| compound | symmetry | system | functional | result |
|---|---|---|---|---|
| Ba$_2$Sr$_6$RhPt | Fm$\bar{3}$m | - | r2SCAN meta-GGA | net magnetic moment 0.2 μB per atom |
| Ca$_2$Ni$_2$Sn | C2/c | - | r2SCAN meta-GGA | interband ε2 (3 eV) 9.3; interband ε2 (5 eV) 5.3 |
| Ce$_3$Ni$_2$B$_2$N$_3$ (103) surface | I4/mmm | Ce termination above Ni | r2SCAN meta-GGA | work function 2.8 eV |
| Y2IrInC | P4/mmm | - | r2SCAN meta-GGA | reflectance (450 nm) 50 %; reflectance (550 nm) 49 %; reflectance (633 nm) 50 %; reflectance (650 nm) 49 % |